Simulation summary

We ran HSE06 hybrid DFT on CuGaSnSe$_4$ (space group #82) and found that its calculated minimum direct energy gap is 1.581 eV.

When CCl$_2$F$_2$ (space group #43) is calculated with PBEsol+D3(BJ), the calculated minimum direct energy gap is 5.609 eV.

When Al4Te3SeAt4 (space group P1) is calculated with HSE06+D3, the calculated minimum direct energy gap is 2.041 eV.

We ran rVV10 on the (010) surface of MgSn$_5$Te$_6$ (space group #12) (19.8 Å thick film) and found that its calculated minimum direct energy gap is 0.359 eV.